Computed values

At the PET-OMat-S (machine-learned potential) level, orthorhombic dimanganese nitride (Mn2N) (Pnnm, #58) shows a lowest zone-centre optic mode frequency (negative when imaginary) of 153.5 cm⁻¹.

At the HSE06 + spin-orbit coupling level, conduction-band electrons in monoclinic Al(OH)2Cl·2H2O (C2/c, #15) shows a peak relaxation-time-normalized power factor at room temperature of 2.9 ×10¹⁰ W/(m K² s), a peak relaxation-time-normalized power factor at 600 K of 8.1 ×10¹⁰ W/(m K² s) and a peak relaxation-time-normalized power factor at 900 K of 15 ×10¹⁰ W/(m K² s).

At the HSE level, rhombohedral GdInSe2 (R-3m, #166) shows a cell volume per atom of 29.3 Å3/atom.

At the r²SCAN level, monoclinic MgHf2Ti3N6 (C2/m, #12) shows a width of the energy range where the principal components of Re ε differ in sign of 0.00 eV and a mean imaginary dielectric constant ε₂ due to interband transitions at wavelengths of 800 to 2500 nm of 31.

According to r²SCAN, monoclinic HfTeO5 (C2/c, #15) (at 600 K) has a cubic anharmonic force as a percentage of the harmonic force at classical thermal displacements of 18, a 4ph percentage of the scattering rate of heat-carrying modes of 12 and a coherences' conductivity κC as a percentage of total lattice thermal conductivity of 13.

According to r²SCAN, Ba2IrO4 (I41/acd) has a density of states at the Fermi level with spin-orbit coupling of 0.33 per eV per atom.

At the r2SCAN+rVV10 level, rhombohedral RbDyS2 (R-3m, #166) shows a maximum phonon frequency of 297 cm⁻¹, a frequency of the highest longitudinal optical (LO) mode at the Γ point of 297 cm⁻¹, a mean phonon frequency of 160 cm⁻¹, a Debye temp. (from avg. phonon frequency) of 307 K, a largest gap in the vibrational density of states (VDOS) of 31 cm⁻¹ and a zero-point vibrational energy (ZPVE) of 29.7 meV per atom.

At the r2SCAN+rVV10 level, Ba5SiSb2 (Pnma) shows a stiffness coefficient c44 of 21.9 GPa, a stiffness coefficient c55 of 14.2 GPa and a stiffness coefficient c66 of 21.4 GPa.

According to r2SCAN+rVV10, HfO2 (Pbcn) has a total magnetic moment per atom of 0.00 μ_B/atom.

At the r²SCAN level, Ag2CuGaSe4 (I-4) shows a ⟨q_Bader⟩(Ag) of 0.36 e, a ⟨q_Bader⟩(Cu) of 0.51 e, a ⟨q_Bader⟩(Ga) of 1.05 e and a ⟨q_Bader⟩(Se) of -0.57 e.

According to r²SCAN, trigonal YScPd2Ga2 (P-3m1, #164) (remark: metallic, and in good metals electrons carry most of the heat) has a K/μ of 2.63, a longitudinal speed of sound of 4.61 km/s, a shear-wave speed cs of 2.32 km/s, an average sound speed v_avg of 2.60 km/s, a Debye temperature of 292 K and a minimum lattice thermal conductivity of 0.73 W/mK.

According to r²SCAN, cubic Hf2ReOs (Fm-3m, #225) has a cell volume per atom of 17.2 Å3/atom.